Calculated properties

MgScZnGa intermetallic (Pmmm) by r2SCAN => unit cell volume (4 atoms) 72.07 Å³, volume per atom 18.02 Å³
YRh₂Ga₂C (yttrium rhodium gallium carbide) (Fmmm) by r2SCAN => unit cell volume 400.8 Å³, number of atoms in the cell 24
Cs₂ScTa₂O₈ (cesium scandium tantalum oxide) (P4/mmm) by SevenNet-0 (machine-learned potential) => unit cell volume 228.7 Å³, number of atoms in the cell 13, volume per atom 17.59 Å³
HgZn₆O₇ (mercury zinc oxide) (P6₃) by r2SCAN+rVV10 => unit cell volume 345.8 Å³, number of formula units Z 2